Task: estimate the r²SCAN+rVV10 result for orthorhombic BaCl$_2$(001) on a cubic SrTiO$_3$(100) substrate.
Answer: work of separation 0.784 J/m², shortest distance across 2.45 Å and interface dipole -0.213 eV

Task: estimate the r²SCAN+rVV10 result for Fm-3m ZrN(100) on Fd-3m YNi2(100).
Answer: work of separation 2.46 J/m², shortest distance across 1.89 Å and contact potential -1.87 eV

Q: What does r²SCAN+rVV10 give for hexagonal Be(0001) on an orthorhombic SrGa$_2$Te$_4$(010) substrate (remark: this method failed a lab check: work of separation)?
A: The work of separation is 0.43 J/m².

Task: estimate the r²SCAN+rVV10 result for rhombohedral Al$_4$C$_3$(0001) on a rhombohedral MoS$_2$(0001) substrate.
Answer: work of separation 0.78 J/m², shortest distance across 2.61 Å and interface dipole -1.19 eV

Q: What does r²SCAN+rVV10 give for Ir(111) on OsB2(210) (ruthenium diboride structure)?
A: The work of separation is 3.99 J/m², the work of adhesion (at most twice the metal's surface energy) is 3.99 J/m², the contact angle is 68 degrees and the spacing is 1.55 Å.

Q: What does r²SCAN+rVV10 give for I4/mmm In(001) on Fd-3m YNi2(100), fit 4?
A: The work of separation is 2.57 J/m², the shortest distance across is 2.54 Å and the contact potential is 0.0694 eV.

Q: What does r²SCAN+rVV10 give for P63/mmc Ta2GaC(0001) on P63/mmc RhTe(10-10)?
A: The work of separation is 3.65 J/m², the shortest distance across is 2.57 Å and the contact potential is 0.217 eV.

Task: estimate the r²SCAN+rVV10 result for Pm-3m YPt3(111) on Fm-3m CoSi2(111).
Answer: work of separation 3.48 J/m², shortest distance across 2.32 Å and contact potential -0.854 eV

Task: estimate the r²SCAN+rVV10 result for cubic LaRh$_2$(100) on a hexagonal MgTe(11$\bar{2}$0) substrate (remark: this method failed a lab check: work of separation).
Answer: work of separation 1.53 J/m²

Task: estimate the r²SCAN+rVV10 result for P42/mnm RuO2(100) on F-43m GaP(110) (remark: this method failed a lab check: work of separation).
Answer: work of separation 1.57 J/m²

Task: estimate the r²SCAN+rVV10 result for cubic Ge(100) on a cubic KMgF$_3$(100) substrate.
Answer: work of separation 0.48 J/m², shortest distance across 2.59 Å and interface dipole 0.76 eV

Task: estimate the r²SCAN+rVV10 result for tugarinovite-type MoO$_2$($\bar{1}$01) covered by Os(0001).
Answer: work of separation 2.06 J/m², work of adhesion (at most twice the metal's surface energy) 2.06 J/m², contact angle 116 degrees and spacing 1.68 Å

Q: What does r²SCAN+rVV10 give for orthorhombic La$_3$TaO$_7$(001) on a cubic Si(110) substrate?
A: The work of separation is 2.03 J/m², the shortest distance across is 1.69 Å and the interface dipole is -2.48 eV.

Q: What does r²SCAN+rVV10 give for Fd-3m Si(110) on R-3m TlBiS2(01-12), fit 2?
A: The work of separation is 1.26 J/m², the shortest distance across is 2.14 Å and the interface dipole is 0.438 eV.

Q: What does r²SCAN+rVV10 give for fcc Au(111) on a tetragonal Dy$_2$O$_2$Te(103) substrate (remark: this method failed a lab check: work of separation)?
A: The work of separation is 1.18 J/m².

Task: estimate the r²SCAN+rVV10 result for I-42d CuGaTe2(103) on I-42d AgGaSe2(103).
Answer: work of separation 1.33 J/m², shortest distance across 2.41 Å and interface dipole -0.62 eV

Task: estimate the r²SCAN+rVV10 result for hexagonal WC(10$\bar{1}$0) on a tetragonal MgH$_2$(100) substrate (remark: this method failed a lab check: work of separation).
Answer: work of separation 2.29 J/m²

Q: What does r²SCAN+rVV10 give for A-type sesquioxide-type La$_2$O$_3$(0001) covered by Pd(001) (remark: this method failed a lab check: a work of adhesion's change between two substrates)?
A: The work of separation is 1.40 J/m², the work of adhesion (at most twice the metal's surface energy) is 1.40 J/m² and the contact angle is 110 degrees.

Q: What does r²SCAN+rVV10 give for P213 CoSi(111) on I4/mcm CoSn2(100)?
A: The work of separation is 2.54 J/m², the shortest distance across is 2.20 Å and the contact potential is 0.66 eV.

Q: What does r²SCAN+rVV10 give for cubic SrCl$_2$(111) on an orthorhombic SiS$_2$(100) substrate?
A: The work of separation is 0.0940 J/m², the shortest distance across is 3.38 Å and the interface dipole is 0.128 eV.

Q: What does r²SCAN+rVV10 give for cubic BaZrO$_3$(100) on a hexagonal WSe$_2$(0001) substrate?
A: The work of separation is 0.510 J/m², the shortest distance across is 3.03 Å and the interface dipole is 0.0494 eV.

Task: estimate the r²SCAN+rVV10 result for andalusite-type Al$_2$SiO$_5$(001) covered by Ni(111) (remark: this method failed a lab check: a work of adhesion's change between two substrates).
Answer: work of separation 1.05 J/m², work of adhesion (at most twice the metal's surface energy) 1.05 J/m² and contact angle 125 degrees

Task: estimate the r²SCAN+rVV10 result for bcc Li(110) on a tetragonal W$_5$Si$_3$(110) substrate, lattice match 2.
Answer: work of separation 2.35 J/m², shortest distance across 2.46 Å and contact potential -1.64 eV

Task: estimate the r²SCAN+rVV10 result for hexagonal TaS$_2$(0001) on a rhombohedral InSe(0001) substrate (remark: this method failed a lab check: work of separation).
Answer: work of separation 0.26 J/m²